Computed values

cubic CdSe(110)/tetragonal InGaAs2(100) [zincblende (110)] interface, coincidence cell 3 by r2SCAN+rVV10 → work of separation 0.50 J/m², shortest distance across 2.44 Å, interface dipole 0.14 eV
C36H42Cr in C2, #5 by r2SCAN+rVV10 → magnetisation 0.035 T
monoclinic Ga2O3(100)/cubic GaN(110) interface by r2SCAN+rVV10 → work of separation 1.81 J/m², shortest distance across 1.84 Å, interface dipole -0.17 eV
cesium uranium neptunium selenide Cs4UNp3Se8 in R-3m, #166 by r2SCAN+rVV10 → nearest neighbours (U–Se) 2.96 Å, nearest neighbours (Np–Se) 2.97 Å, nearest neighbours (Cs–Se) 3.59 Å
cobalt platinum sulfide CoPtS4 in C2/m, #12 by r2SCAN+rVV10 → interband ε2 (0.5 eV) 6.0, interband ε2 (0.75 eV) 15, interband ε2 (1 eV) 23, interband ε2 (1.25 eV) 16, interband ε2 (1.5 eV) 15, interband ε2 (2 eV) 13
BrF2K3 in Immm, #71 by r2SCAN+rVV10 → formation energy -2.61 eV/atom
yttrium bismuth phosphide Y5Bi4P in I4/m, #87 by r2SCAN+rVV10 → states at Fermi level with spin-orbit coupling 0.16 per eV per atom
O4Sc4Se3 in Amm2, #38 by HSE06 + SOC → undoped conductivity over relaxation time (900 K) 0.0063 ×10¹⁸ per Ω m s
iridium tin boride Ir7Sn4B3 in P63/m, #176 by DFT-r2SCAN → field gradient Vzz (B) 0.79 ×10²¹ V/m², quadrupole coupling size (B) 0.779 MHz, highest NQR line (B) 0.390 MHz
BaGa2GeSe6 in P1, #1 by r2SCAN+rVV10 → formation energy -0.99 eV/atom
Ca7SeBr12 in R-3 by r2SCAN+rVV10 → field gradient Vzz (Se) -0.30 ×10²¹ V/m², field gradient's asymmetry (Se) 0.00
Heusler ScPd2In in Fm-3m by DFT-r2SCAN → unscreened plasma energy of free electrons 5.90 eV, lowest plasmon 11.81 eV, plasmonic quality −ε1/ε2 at 633 nm 0.68, sunlight absorbed by an opaque piece 39 %, daylight through a 10 nm film 53 %, mean interband ε2 from 800 to 2500 nm 22
Mo-Co-Pt compound MoCoPt2 in P4/mmm, #123 by PBEsol+DMFT → largest lasting moment of a d shell in the paramagnet 0.522 μB, largest instantaneous moment of a d shell 1.852 μB, mass enhancement of the quasiparticles 1.455
SnGeF6 in C2/c by DFT-r2SCAN → elastic constant (C11) 60.1 GPa, elastic constant (C12) 2.9 GPa, elastic constant (C13) 8.8 GPa, elastic constant (C22) 44.7 GPa, elastic constant (C23) 16.6 GPa, elastic constant (C33) 46.4 GPa
Ba2OSc2Si2 in I4/mmm, #139 by r2SCAN+rVV10 → quadrupole coupling size (O) 0.377 MHz, highest NQR line (O) 0.113 MHz
Ca-Sc-Zn compound CaSc2Zn9 in R-3m, #166 by DFT-r2SCAN → volume 16.7 Å³/atom